Simulation summary

Q: What does r²SCAN give for Cs<sub>2</sub>F<sub>10</sub>H<sub>4</sub>Pt (P2<sub>1</sub>/c)?
A: The cell volume (Z = 2) is 510.0 Å³.